First-principles data

Crystal; Symmetry; Method; Result; observed
ScHf₇; Immm; r2SCAN meta-GGA; "ΔE_hull 25 meV atom⁻¹; cohesive energy 6.05 eV atom⁻¹; electronic DOS g(E_F) 0.44 per eV per atom; Sommerfeld parameter γ from the bare DOS at E_F 8.24 mJ/(mol K²); density 11.84 g/cm^3; formation energy with SOC 0.021 eV atom⁻¹"; -
Au7In3; P-1; r2SCAN meta-GGA; "ΔE_hull 24 meV atom⁻¹; cohesive energy 3.26 eV atom⁻¹; electronic DOS g(E_F) 0.30 per eV per atom; Sommerfeld parameter γ from the bare DOS at E_F 7.0 mJ/(mol K²); density 14.46 g/cm^3; formation energy with SOC -0.145 eV atom⁻¹"; Au7In3 (Au7In3 type, P-3): density = 15.79 g/cm³ (measured density)
MgPdZnGa2; P21/m; r2SCAN meta-GGA; "ΔE_hull 41 meV atom⁻¹; cohesive energy 2.94 eV atom⁻¹; electronic DOS g(E_F) 0.22 per eV per atom; Sommerfeld parameter γ from the bare DOS at E_F 2.65 mJ/(mol K²); density 6.62 g/cm^3"; -
Y₂Au₂Si₃; Cmcm; r2SCAN meta-GGA; "ΔE_hull 61 meV atom⁻¹; cohesive energy 4.89 eV atom⁻¹; electronic DOS g(E_F) 0.26 per eV per atom; Sommerfeld parameter γ from the bare DOS at E_F 4.20 mJ/(mol K²); density 8.17 g/cm^3; formation energy with SOC -0.748 eV atom⁻¹"; -
Rh₃IrB₃; R3̄; r2SCAN meta-GGA; "ΔE_hull 61 meV atom⁻¹; cohesive energy 6.32 eV atom⁻¹; electronic DOS g(E_F) 0.44 per eV per atom; Sommerfeld parameter γ from the bare DOS at E_F 7.21 mJ/(mol K²); density 11.48 g/cm^3; formation energy with SOC -0.305 eV atom⁻¹"; -
Ba₅Ti₄MoO₁₅; Cmmm; r2SCAN meta-GGA; "ΔE_hull 5 meV atom⁻¹; cohesive energy 6.34 eV atom⁻¹; electronic DOS g(E_F) 0.03 per eV per atom; Sommerfeld parameter γ from the bare DOS at E_F 2.0 mJ/(mol K²); density 6.27 g/cm^3"; -
La2NbPt3Si4; P-4m2; r2SCAN meta-GGA; "ΔE_hull 47 meV atom⁻¹; cohesive energy 6.07 eV atom⁻¹; electronic DOS g(E_F) 0.37 per eV per atom; Sommerfeld parameter γ from the bare DOS at E_F 8.7 mJ/(mol K²); density 9.43 g/cm^3; formation energy with SOC -1.062 eV atom⁻¹"; -
Sc₃AgAu₂; P3̄m1; r2SCAN meta-GGA; "ΔE_hull 7 meV atom⁻¹; cohesive energy 4.31 eV atom⁻¹; electronic DOS g(E_F) 0.64 per eV per atom; Sommerfeld parameter γ from the bare DOS at E_F 9.06 mJ/(mol K²); density 9.03 g/cm^3; formation energy with SOC -0.701 eV atom⁻¹"; -
Ca₄BiAsN; I4mm; r²SCAN+rVV10; "ΔE_hull 96 meV atom⁻¹; cohesive energy 3.92 eV atom⁻¹; electronic DOS g(E_F) 0.41 per eV per atom; Sommerfeld parameter γ from the bare DOS at E_F 6.65 mJ/(mol K²); density 4.38 g/cm^3; formation energy with SOC -1.181 eV atom⁻¹"; -
Sc₁₂Cu₆Ga; Im3̄; r2SCAN meta-GGA; "ΔE_hull 45 meV atom⁻¹; cohesive energy 4.15 eV atom⁻¹; electronic DOS g(E_F) 0.48 per eV per atom; Sommerfeld parameter γ from the bare DOS at E_F 21.7 mJ/(mol K²); density 4.39 g/cm^3"; -
La₂AuGe; P2₁/m; r2SCAN meta-GGA; "ΔE_hull 49 meV atom⁻¹; cohesive energy 4.69 eV atom⁻¹; electronic DOS g(E_F) 0.70 per eV per atom; Sommerfeld parameter γ from the bare DOS at E_F 6.60 mJ/(mol K²); density 8.14 g/cm^3; formation energy with SOC -0.910 eV atom⁻¹"; -
HoRu₃B₂; P6/mmm; r2SCAN meta-GGA; "ΔE_hull 0.0 meV atom⁻¹; electronic DOS g(E_F) 0.59 per eV per atom; Sommerfeld parameter γ from the bare DOS at E_F 8.34 mJ/(mol K²); density 10.45 g/cm^3"; -
Pd₆AgGa; P4/mmm; r2SCAN meta-GGA; "ΔE_hull 41 meV atom⁻¹; cohesive energy 4.03 eV atom⁻¹; electronic DOS g(E_F) 0.91 per eV per atom; Sommerfeld parameter γ from the bare DOS at E_F 17.20 mJ/(mol K²); density 11.25 g/cm^3"; -
Sc3Ag2Ga3; Cmcm; r2SCAN meta-GGA; "ΔE_hull 39 meV atom⁻¹; cohesive energy 3.78 eV atom⁻¹; electronic DOS g(E_F) 0.58 per eV per atom; Sommerfeld parameter γ from the bare DOS at E_F 10.88 mJ/(mol K²); density 6.13 g/cm^3"; -
La₆AuSi₂; Immm; r2SCAN meta-GGA; "ΔE_hull 52 meV atom⁻¹; cohesive energy 4.60 eV atom⁻¹; electronic DOS g(E_F) 0.90 per eV per atom; Sommerfeld parameter γ from the bare DOS at E_F 19.08 mJ/(mol K²); density 6.64 g/cm^3; formation energy with SOC -0.566 eV atom⁻¹"; -
Cs₃LiCu₂Br₈; P3̄m1; r²SCAN+rVV10; "ΔE_hull 60 meV atom⁻¹; cohesive energy 3.00 eV atom⁻¹; electronic DOS g(E_F) 0.46 per eV per atom; Sommerfeld parameter γ from the bare DOS at E_F 15.1 mJ/(mol K²); density 4.23 g/cm^3"; -